Computed values

TiTa2O6 (space group No. 136) by r²SCAN => magnetic moment per atom 0.00 μ_B/atom
Hf2Co (space group No. 62) by r²SCAN => magnetic moment per atom 0.00 μ_B/atom
W3TcAs8 (space group No. 12) by r²SCAN (remark: the magnetic order is undecided) => magnetic moment per atom 0.00 μ_B/atom
Mn2SnS6 (space group No. 12), nanosheet, 2 layers by r2SCAN+rVV10 => magnetic moment per atom 0.67 μ_B/atom
MnTiF6 (space group No. 225), (0 0 1) surface plane, 15.8 Å film by PBEsol => magnetic moment per atom 0.62 μ_B/atom
Y5Se (space group Cm) by r²SCAN => magnetic moment per atom 0.25 μ_B/atom
MoCo2Zn2 (space group Cmmm) by r²SCAN => magnetic moment per atom 0.00 μ_B/atom
Mn2Pd4SiGe (space group No. 12), 2 + 2 superlattice by r²SCAN (remark: doubtful: differences from other cells or methods may come from unequal k-meshes, smearings or other settings) => magnetic moment per atom 1.07 μ_B/atom
K3Li2VF8 (space group No. 164) by r2SCAN+U => magnetic moment per atom 0.14 μ_B/atom
CrO(PO4) (space group No. 85) by r2SCAN+U+rVV10 => magnetic moment per atom 0.14 μ_B/atom
FeRhPtNi (space group No. 47) by PBEsol => magnetic moment per atom 1.19 μ_B/atom
Cs2Co3F8 (space group No. 12) by r2SCAN+U => magnetic moment per atom 0.69 μ_B/atom
Th2Ni2InBi (space group No. 160) by r²SCAN => magnetic moment per atom 0.00 μ_B/atom
AgPb2MnCl8 (space group No. 10) by r2SCAN+U+rVV10 => magnetic moment per atom 0.00 μ_B/atom
FePt2Cd (space group No. 123) by PBEsol+SOC => magnetic moment per atom 0.89 μ_B/atom
Al3TeS2 (space group No. 8) by r²SCAN => magnetic moment per atom 0.00 μ_B/atom
Fe3GaRh2O9 (space group No. 193) by r2SCAN+U (remark: the magnetic order is undecided) => magnetic moment per atom 0.33 μ_B/atom
FeMn2S4 (space group No. 12) by rev-vdW-DF2+SOC => magnetic moment per atom 0.27 μ_B/atom
Cs4Na2Cu4CoAlF24 (space group P1) by r2SCAN+U => magnetic moment per atom 0.11 μ_B/atom
ScV2O4 (space group No. 227) by r²SCAN (remark: the magnetic order is undecided) => magnetic moment per atom 0.00 μ_B/atom
EuNiSi3 (space group No. 107), on the lattice of EuNiGe3 by PBEsol => magnetic moment per atom 1.33 μ_B/atom
V3Zn (space group No. 65) by r²SCAN => magnetic moment per atom 0.00 μ_B/atom
V3Nb3Pt2 (space group No. 155), on the lattice of Ta3Nb3Pt2 by LAK => magnetic moment per atom 0.41 μ_B/atom
Hf3TiN4 (space group R-3m) by PBEsol => magnetic moment per atom 0.00 μ_B/atom
Ba3(O2)7 (space group No. 12) by r2SCAN+rVV10 => magnetic moment per atom 0.47 μ_B/atom
UPt2In (space group No. 139) by r²SCAN => magnetic moment per atom 0.00 μ_B/atom
Rb3Mn2H9 (space group No. 167) by r²SCAN => magnetic moment per atom 0.00 μ_B/atom
Ta2WPt (space group No. 129) by r²SCAN => magnetic moment per atom 0.00 μ_B/atom
Zr4NiSn (space group P4/mcc) by r²SCAN => magnetic moment per atom 0.02 μ_B/atom
Ti3Cr2MnGe3 (space group No. 38) by r²SCAN => magnetic moment per atom 0.65 μ_B/atom
ReCo2Ir (space group No. 63) by r²SCAN => magnetic moment per atom 0.00 μ_B/atom
Ti2WSi6 (space group C222) by r²SCAN => magnetic moment per atom 0.00 μ_B/atom